crystal, symmetry, functional, remark, result
C8H7CuO2S, Pc, r²SCAN+rVV10, -, density 2.04 g/cm³
non-crystalline SiO2-Ta2O5-Al2O3 (molar ratio 67.5:21.2:11.3), -, a learned potential, -, density 3.815 g/cm³; number density 64.191 atoms/nm³; mean coordination of the cations 4.365
Fe6NiP4, "P-6m2, hexagonal", r2SCAN, -, density 6.86 g/cm³
double perovskite Sr2CoTeO6, -, r²SCAN+U, -, density 6.02 g/cm³; energy above competing phases -42 meV/atom
amorphous Ge0.32Se0.28As0.2Te0.2, -, r²SCAN+rVV10, a learned potential made the glass, density 4.85 g/cm³
amorphous Co0.86Zr0.14, -, r2SCAN, a learned potential made the glass, density 8.487 g/cm³; formation energy -0.003 eV/atom
Dy3Se4, "I-43d, cubic", r2SCAN, -, density 8.20 g/cm³; energy above competing phases 127 meV/atom; states at Fermi level 0.66 per eV per atom
Ba6MgGa, "I4/mmm, tetragonal", r2SCAN, -, density 3.66 g/cm³